DFT results

At the r²SCAN with spin–orbit coupling level, rhombohedral Zr$_2$Be$_{17}$ (R-3m) (remark: The undoped crystal's own electrons and holes change the coefficient by 10 μV/K or more up to 10²¹ per cm³ at 300 K, up to 10²¹ at 600 K and up to 10²¹ at 900 K, and the second set's often at heavier doping and lower temperature too. Those values hang on the overlap, and on giving electrons and holes the same relaxation time) shows an intrinsic thermopower at 300 K of 2 uV/K, an intrinsic thermopower at 600 K of 4 uV/K and an intrinsic thermopower at 900 K of 5 uV/K.
At the HSE06 with spin–orbit coupling level, tetragonal AgGa$_5$Se$_4$S$_4$ (P-42m) shows an intrinsic thermopower at 900 K of -442 uV/K.